DFT results

tetragonal Ta2Cr in #139 was studied in r2SCAN+rVV10, where its incompressibility equals 215 GPa.
rhombohedral Am2Zr7O16 in #148 was studied in r2SCAN, where its formation energy relative to the convex hull equals 1 meV atom⁻¹, its energy of cohesion equals 7.22 eV/atom, its density equals 7.19 g cm⁻³ and its formation enthalpy with spin-orbit coupling equals -3.612 eV/atom.
triclinic Mn5Os in #1 was studied in r2SCAN, where its DOS near E_F (about ±0.4 eV) equals 1.238 states/eV per atom.
A neutral zirconium vacancy in triclinic Zr2ON2 in #1 (under Zr-rich growth conditions, 1a site at x = 0.0, y = 0.5, z = 0.49) was studied in r2SCAN, where its formation energy before geometry optimization equals 13.87 eV and its change in total magnetic moment equals 2 μB.
Within r2SCAN, Sr2Ru4Si2AsP in Amm2 is found to have an a-axis lattice constant of 5.913 Å, a b lattice parameter of 5.912 Å, a cell length c of 10.52 Å, a density of 6.697 g cm⁻³, a mean distance to the closest neighbouring atom of 2.523 Å and a distance from phosphorus to the closest atom in its first coordination shell of 2.308 Å.
A random alloy of La3Ir0.625Ta0.375O7 in Cmcm was studied in r2SCAN, where its mixing energy equals 0.3 meV atom⁻¹, its enthalpic interaction parameter equals 0.014 eV per shared site, its density equals 7.33 g cm⁻³ and its (V − V_Vegard)/V_Vegard equals 0.4 %.
AgSO3 in P21/c was studied in HSE06, where its calculated minimum direct energy gap equals 4.86 eV and its calculated electronic band gap E_g with SOC included equals 4.77 eV.
rhombohedral Co2O3 (dicobalt trioxide) in #148 was studied in r2SCAN+U, where its per-atom electron population of the occupied Co(3d) states equals 7.2, its centre of gravity of the occupied Co 3d states with respect to the top of the valence band equals -2.06 eV, its per-atom electron population of the occupied O(2p) states equals 4.9 and its centre of gravity of the occupied O 2p states with respect to the top of the valence band equals -3.60 eV.
Within r2SCAN, cubic Sn3NbN in #221 is found to have an incompressibility of 106 GPa.
tetragonal Mg2MnO4 in #91 was studied in r2SCAN+U, where its heat of formation equals -2.60 eV/atom.
A (001)-oriented surface of orthorhombic Hf3C2N in #71 was studied in r2SCAN, where its surface energy σ equals 1.76 J/m2.
Y2MgMnC in P4/mmm was studied in r2SCAN, where its absorption cross section per unit volume of a small sphere in water from 400 to 700 nm equals 19 μm²/μm³ and its absorption cross section per unit volume of a small sphere in water from 700 to 1350 nm equals 8.9 μm²/μm³.
Within WC, VH in Cccm (remark: doubtful: it includes the strain energy of another functional's geometry) is found to have a heat of formation of -0.26 eV/atom.
orthorhombic BaMgAgGa2 in #44 was studied in r2SCAN, where its interband part of Im ε(ω) at a photon energy of 3 eV equals 12 and its interband part of Im ε(ω) at a photon energy of 5 eV equals 4.7.
The selenium self-interstitial in monoclinic MgZn2Se3 in #9 (under the most favorable growth conditions for the defect) was studied in r2SCAN with HSE06 band edges (remark: further charges may be stable), where its formation energy in the +2 charge state with the Fermi level at the valence band maximum equals 1.74 eV, its formation energy in the +1 charge state with the Fermi level at the valence band maximum equals 1.60 eV, its formation energy in the 0 charge state with the Fermi level at the valence band maximum equals 1.97 eV and its formation energy in the -2 charge state with the Fermi level at the valence band maximum equals 7.52 eV.
tetragonal Mg2CuInSe4 in #121 was studied in PBEsol (remark: doubtful), where its static ε_r equals 10.4.
Within r2SCAN, Ta2Ru3Ge in P4/mmm is found to have a net spin moment of 0.00 μB per atom.
ScGa2AlN4 in Pmm2 (+1% uniaxial strain along [100]) was studied in r2SCAN, where its volume per atom equals 11.9 Å^3/atom.
Within r2SCAN+U+rVV10, V3Cl8 in C2/m is found to have a magnetisation μ_0M of 0.33 T.
V3Rh/InGaAs2(001) was studied in r2SCAN with HSE06 band edges (remark: this method failed its lab check), where its barrier height Φ_Bn equals 0.17 eV and its barrier height Φ_Bp equals 0.35 eV.
Within r2SCAN, monoclinic Li6SeBr2Cl2 in #12 is found to have an effective mass of electrons of 0.48 m0.
Within r2SCAN+rVV10, a (100)-oriented surface of monoclinic Ba2Bi2O5 in #14 (atoms: as cut, against: GaAs) is found to have a depth of the valence band maximum below the vacuum level in semilocal DFT of 6.22 eV and a surface electron affinity at the semilocal level of 4.04 eV.
Within HSE06, orthorhombic CsZnP in #63 is found to have a net spin moment of 0.00 μB per atom.
tetragonal Zn2TeSe in #115 was studied in r2SCAN, where its volume per atom equals 25.6 Å^3/atom.
orthorhombic La3Zn2In3 in #63 was studied in r2SCAN, where its Zn–In nearest-neighbor distance equals 2.77 Å, its La–Zn nearest-neighbor distance equals 3.29 Å and its La–In nearest-neighbor distance equals 3.34 Å.
Within HSE06, the titanium-zinc pair (Ti_In–Zn_In) in bixbyite diindium trioxide (remark: the host may rearrange around Ti_In–Zn_In(+2)) is found to have a (2+/1+) level relative to the valence band maximum of 0.23 eV and a (2+/1+) level's depth below the conduction band minimum of 2.37 eV.
tetragonal Ba2CrO3Cl in #129 was studied in r2SCAN+U, where its energy offset ΔE to the next same-spin valence band equals 0.04 eV.
Within r2SCAN with HSE06 band edges, magnesium-site aluminum in tetragonal MgGeN2 (magnesium germanium nitride) in #122 (chemical potential limit: equilibrium with host decomposition phases) is found to have a formation energy (E_F = E_g/2) of 0.44 eV.
Within r2SCAN, cubic Ba4Pd3 in #220 is found to have an electronic DOS at the Fermi energy of 0.41 per eV per atom.
Within r2SCAN+U, NiSO4 in Pmn21 is found to have a vib. free energy (50 K) of 93 meV atom⁻¹, a vib. free energy (100 K) of 92 meV atom⁻¹, a vib. free energy (200 K) of 85 meV atom⁻¹, a vib. free energy (298 K) of 72 meV atom⁻¹, a vib. free energy (600 K) of 1 meV atom⁻¹ and a vib. free energy (1000 K) of -145 meV atom⁻¹.
Within r2SCAN, cubic Ra2CaReO6 in #225 is found to have a width of the magnon spectrum of 234 meV.
cubic AlTi7N8 in #225 was studied in r2SCAN, where its 11 component of the elastic stiffness tensor in Voigt notation equals 596 GPa, its 12 component of the elastic stiffness tensor in Voigt notation equals 142 GPa and its 44 component of the elastic stiffness tensor in Voigt notation equals 174 GPa.